Formula	Space group	Case	Functional	Remark	Static εr
orthoferrite YbFeO3	#62	-	PBE0	-	28.5
ZrSnO4	I-4m2	-	DFT-r2SCAN	-	11.0
tetragonal ScZrTaO6	#102	-	DFT-PBEsol	-	37.4
monoclinic Zr2(PO4)2(SO4)	#9	-	DFT-r2SCAN	-	8.1
tetragonal Rb2Ca2SbBi	#99	[100] axis strained uniaxially by -1.5%	DFT-PBEsol	doubtful	11.9
tetragonal Sr2NiN2	#139	-	r2SCAN and HSE06	-	14.7
Cs6OTe2	P-3m1	-	PBEsol+D4	-	11.3
orthorhombic Li2MgAlBTe5	#20	-	B3LYP	-	8.0
Fe(SeO4)F	C2/c	-	r2SCAN+U and HSE06	-	9.8
tetragonal TiSn2O4	#135	-	r2SCAN0	-	47.9
rhombohedral BaB2GeO6	#148	[0001] axis strained uniaxially by +0.75%	r2SCAN+D3(BJ)	-	9.6
hexagonal NaY3SiS7	#173	-	DFT-r2SCAN	-	15.7